Calculated properties

* CsYZnTe3 [Cmcm]: r²SCAN+rVV10 splitting of the top two valence bands 0.13 eV
* BiMn6O8(PO4) [F-43m, cubic]: r²SCAN+U electronic density of states N(EF) with SO coupling 0.24 per eV per atom
* BaIrSi [P213, cubic]: r2SCAN magnetic moment per atom 0.00 μB/atom
* Ir2PtZn8 [Cmmm, orthorhombic]: r2SCAN electronic density of states N(EF) with SO coupling 0.40 per eV per atom, cohesion energy calculated with SO coupling 2.96 eV per atom
* Cu2ZnSiSe4 [Pmn21], N on Se's site, site 2a at 0 0.68 0.35: r²SCAN with HSE06 band edges (remark: further charges may be stable) transition level ε(0/−1) measured from the VBM 0.38 eV, transition level ε(0/−1) measured down from the CBM 1.30 eV
* BaLaCuO2(BO3) [P4bm, tetragonal]: r2SCAN effective mass of holes in the a–b plane 0.41 mₑ
* TlCo2Br6 [C2/c, monoclinic]: r²SCAN+U+rVV10 calculated band gap 0.18 eV
* MAB phase Mn2AlB2, for T = 300 K: r2SCAN median mean free path of heat-carrying phonons 53 nm, median heat-carrier speed 4.2 km/s, median phonon lifetime (heat-carrying modes) 13 ps
* CaAu2Sb [Fm-3m, cubic]: r2SCAN dip position in the reflection spectrum 480 nm, dip reflectance 49 %
* KSrPtO3 [C2/m, monoclinic]: r2SCAN magnetic moment per atom 0.00 μB/atom
* Pd3S (001) on top of RuAl (110): r²SCAN+rVV10 ideal work of separation (W_sep) 3.45 J/m^2, shortest distance across the interface 2.26 Å, Φ(film) − Φ(substrate) 0.38 eV
* SrSi(AsO4)2 [C2/m, monoclinic], (1 1 -2) facet, O-terminated, with O beneath, from the bulk band edges: HSE06 CBM depth below vacuum 3.52 eV
* Gd3Se2F4 [I4/mmm, tetragonal]: SevenNet-0 (machine-learned potential) atomic volume 17.4 Å^3/atom
* BiGaO3 [Cm, monoclinic]: r²SCAN+D3(BJ)-ATM atomic volume 12.9 Å^3/atom
* WOF4 [C2/c, monoclinic]: r2SCAN calculated minimum vertical band gap 4.933 eV
* Sr2P3 [Pnna, orthorhombic]: r2SCAN N_4d(EF) of Sr in states/(eV·Sr atom) 0.19, N_3p(EF) of P in states/(eV·P atom) 0.29